According to r2SCAN+U, orthorhombic LaTiO3 in Pnma has a highest magnetic moment on any atom of 0.65 μB, a magnetization of 0.00 T and an energy gain of the FM state over the most stable alternative spin configuration of -7 meV per magnetic atom. When it is measured, the ordered moment is 0.46 μB (orthorhombic, for Ti). When LaTiO3 (phase not stated) is measured, the saturation moment per atom is 0.0014 μB (polycrystal, 4.2 K, weak ferromagnet, approximate value).

According to r2SCAN+SOC, conduction electrons in In2Zn2S5 in R3m (remark: The undoped crystal's own electrons and holes change the coefficient by 10 μV/K or more up to 10¹⁸ per cm³ at 600 K and up to 10¹⁹ at 900 K, and the second set's often at heavier doping and lower temperature too. Those values hang on the gap, and on giving electrons and holes the same relaxation time. r2SCAN usually makes a gap too narrow. HSE06 gives these bands a gap of 0.85 eV) has a thermopower S with 1e+18 carriers/cm³ at 900 K of -137 μV K⁻¹, a thermopower S with 1e+19 carriers/cm³ at 900 K of -196 μV K⁻¹ and a thermopower S with 1e+20 carriers/cm³ at 900 K of -99 μV K⁻¹.

According to r2SCAN+rVV10, WRhPtNi in I-4m2 has a density of states within about 0.2 eV of the Fermi energy of 0.583 states/eV per atom and an average band velocity magnitude at EF of 4.339 10⁵ m/s.

According to r2SCAN+rVV10, KPrS2 in R-3m has a max. phonon frequency of 295 1/cm, a highest zone-centre LO frequency of 295 1/cm, an arithmetic mean of the phonon frequencies of 164 1/cm, a TD derived from the average phonon frequency of 314 K, a maximum phonon gap of 0 1/cm and a vibrational energy at 0 K of 30.5 meV per atom.

At the r2SCAN level, a Ti3Ir contact to diamond (110) shows an interface energy of 2.50 J/m^2.

At the r2SCAN level, Ac4SbSi2O8F in P2_1/m shows a compression modulus of 89 GPa.

At the r2SCAN level, IrP3O9 in Cc shows a me* (DOS) of 11 mₑ, an effective DOS Nc (T = 300 K) of 9.7e+20 cm⁻³, an energy offset of the second conduction band from the first of 0.00 eV, an effective mass of a hole (m*h) of 5.4 mₑ, a density-of-states mass md* for holes of 6.1 mₑ and a valence band effective density of states Nv at 300 K of 3.8e+20 cm⁻³.

According to r2SCAN+U, Ti5Fe7O18 in P1 has an average atomic basin volume of iron from Bader analysis of 8.9 Å³, an average atomic basin volume of titanium from Bader analysis of 6.9 Å³ and an average atomic basin volume of oxygen from Bader analysis of 12.1 Å³.

According to r2SCAN+rVV10, GaI3 in P2_1/c (remark: without LO-TO splitting) has a highest-frequency Γ mode without LO–TO splitting of 269 1/cm.

According to PBEsol+DMFT, Ir4NiCu in P3m1 (on the lattice of Co4NiCu) has a largest long-lived d-shell local moment in the paramagnetic state of 0.111 μB, a max. instantaneous d moment of 1.015 μB and a mass enhancement factor of 1.105.

At the r2SCAN level, YLiKF5 in P2_1/c shows a root-mean-square displacement of potassium atoms along a at 298 K of 0.117 Å, a b-axis RMS displacement of K at 298 K of 0.117 Å, a √⟨u_c²⟩ of K at 298 K of 0.117 Å, a root-mean-square displacement of lithium atoms along a at 298 K of 0.124 Å, a b-axis RMS displacement of Li at 298 K of 0.123 Å and a √⟨u_c²⟩ of Li at 298 K of 0.126 Å.

According to PBEsol, YSr2S3 in P-3m1 has an electrical resistivity at 300 K of 33.8 micro-ohm cm.

At the r2SCAN+rVV10 level, YPTeSe3 in P-1 shows a computed band gap Eg of 0.79 eV.

At the r2SCAN+U level, Co6OF11 in P1 shows an average Co Bader charge of 1.59 e, an average O Bader charge of -1.05 e and an average F Bader charge of -0.77 e.

At the r2SCAN level, Zn7Au4Ag in P-1 shows a DOS at EF of 0.22 per eV per atom.

According to r2SCAN, Y3Ni2Zn4 in C2/m (remark: metallic, and in good metals electrons carry most of the heat) has a B/G ratio of 3.41, a speed of longitudinal sound waves of 4.19 km s⁻¹, a transverse acoustic velocity of 1.93 km s⁻¹, an average acoustic velocity of 2.17 km s⁻¹, a Debye characteristic temperature of 243 K and a lower limit of lattice thermal conductivity of 0.63 W/(m·K).